With BLYP, we obtain for alpha-GaN a lattice constant a of 3.251 Å and a lattice constant c of 5.303 Å. In experiments on it, a = 3.19, c = 5.18 Å (hexagonal).
With HSE06, we obtain for carbon-site phosphorus (P_C) in Mg₂C₃ [C2/m, No. 12] (site 4i at 0.2 0 0.24) (remark: further charges may be stable) a transition level above valence band (+1/-1) of 1.22 eV and a transition level below conduction band (+1/-1) of 1.08 eV.
Calculations on MgBa₂B₆O₁₂ [R-3, No. 148] (at 300 K) with r2SCAN yield a lattice thermal conductivity within one 100 nm grain (a) of 2.4 W/(m K), a lattice thermal conductivity within one 100 nm grain (b) of 2.4 W/(m K) and a lattice thermal conductivity within one 100 nm grain (c) of 1.4 W/(m K).
Calculations on BaY7Mo8F48 [R-3] with r²SCAN+U (remark: the magnetic order is undecided) yield a largest atomic moment of 1.75 μB, a magnetisation of 0.12 T, a size of the spin polarisation at Fermi level of 100 % and a lead of parallel spins over the best other order of 0.0 meV per magnetic atom.